Calculated properties

r²SCAN predicts that the 193Ir Mössbauer spectrum of Sr2Ir3PdGa4 (P-4m2) has an average Mössbauer isomer shift (IS) referenced to iridium metal of 0.71 mm/s.
r²SCAN gives iridium-193 Mössbauer spectra of tetragonal calcium iridium aluminum silicide (CaIr2AlSi) (#129) an average Mössbauer isomer shift (IS) referenced to iridium metal of 0.92 mm/s.